[r2SCAN meta-GGA] intermetallic Ti2NbAl3 (space group Cmmm, no. 65): absorptive part ε_2 of the interband dielectric function averaged from 800 to 2500 nm = 32
[r2SCAN meta-GGA] Rh3VS4 (space group P-43m): absorptive part ε_2 of the interband dielectric function averaged from 800 to 2500 nm = 24
[r2SCAN meta-GGA] CaY2Pt9 (space group R-3m): absorptive part ε_2 of the interband dielectric function averaged from 800 to 2500 nm = 46
[r2SCAN meta-GGA] yttrium iridium phosphide YIr3P2 (space group C2/m, no. 12): absorptive part ε_2 of the interband dielectric function averaged from 800 to 2500 nm = 18
[r2SCAN meta-GGA] PtIn7GeO8 (space group F-43m): absorptive part ε_2 of the interband dielectric function averaged from 800 to 2500 nm = 0.26
[r2SCAN meta-GGA] intermetallic SrIrIn (space group C2/m, no. 12): absorptive part ε_2 of the interband dielectric function averaged from 800 to 2500 nm = 20
[r2SCAN meta-GGA] intermetallic NiIr3 (space group I4/mmm, no. 139): absorptive part ε_2 of the interband dielectric function averaged from 800 to 2500 nm = 101
[r2SCAN meta-GGA] intermetallic Hf3Mn2Zn (space group P4/mmm, no. 123): absorptive part ε_2 of the interband dielectric function averaged from 800 to 2500 nm = 32